CuMg2InS4 (I-42m), Zn on Cu's site, in the growth that favours it most by r2SCAN with HSE06 band edges (remark: further charges may be stable) → formation energy with Fermi level at valence band top (charge +1) -1.21 eV, formation energy with Fermi level at valence band top (charge -1) 4.11 eV
Ag2 S1 Se2 Sn1 (Cmc21, #36), Sn-on-Ag antisite (Sn_Ag), under the most favorable growth conditions for the defect by r2SCAN+rVV10 with HSE06 band edges (remark: further charges may be stable) → formation energy with Fermi level at valence band top (charge +3) 0.60 eV, formation energy with Fermi level at valence band top (charge +2) 0.51 eV, formation energy with Fermi level at valence band top (charge +1) 0.52 eV, formation energy with Fermi level at valence band top (charge 0) 1.32 eV
titanium dioxide(B), F incorporated on the O sublattice (F_O), 4i, frac. coords. 0.13 0 0.5, growth conditions minimizing the defect's E_form by r2SCAN with HSE06 band edges (remark: further charges may be stable) → formation energy with Fermi level at valence band top (charge +1) -3.63 eV, formation energy with Fermi level at valence band top (charge 0) 0.22 eV
InGa2N3 (Cmc21), N on Ga's site, in equilibrium with the phases into which the crystal would decompose by r2SCAN with HSE06 band edges → formation energy with Fermi level at valence band top (charge +2) 4.22 eV, formation energy with Fermi level at valence band top (charge +1) 5.44 eV, formation energy with Fermi level at valence band top (charge 0) 7.38 eV
BiScO3 (bismuth scandate) (R3c, #161), Fe incorporated on the Sc sublattice (Fe_Sc), under the most favorable growth conditions for the defect by r2SCAN with HSE06 band edges (remark: further charges may be stable) → formation energy with Fermi level at valence band top (charge +2) -2.01 eV, formation energy with Fermi level at valence band top (charge -1) 3.25 eV, formation energy with Fermi level at valence band top (charge -2) 7.39 eV, formation energy with Fermi level at valence band top (charge -3) 10.86 eV
HgZn2Se3 (Cc), Tm on Hg's site, in the growth that favours it most by r2SCAN+rVV10 with HSE06 band edges → formation energy with Fermi level at valence band top (charge +1) 0.42 eV, formation energy with Fermi level at valence band top (charge 0) 1.85 eV
Ca2Ta2O7 (calcium pyrotantalate) (C2/m, #12), native Ta interstitial (Ta_i), under the most favorable growth conditions for the defect by r2SCAN with HSE06 band edges → formation energy with Fermi level at valence band top (charge +3) -7.08 eV, formation energy with Fermi level at valence band top (charge +2) -3.68 eV, formation energy with Fermi level at valence band top (charge +1) 0.27 eV, formation energy with Fermi level at valence band top (charge 0) 4.53 eV
Ge3TeSe2 (P3m1), Tb replacing Ge, 1a site, fractional coordinates 0, 0, 0, growth limit where the defect forms most readily by r2SCAN+rVV10 with HSE06 band edges → formation energy with Fermi level at valence band top (charge +1) 0.71 eV, formation energy with Fermi level at valence band top (charge -1) 1.87 eV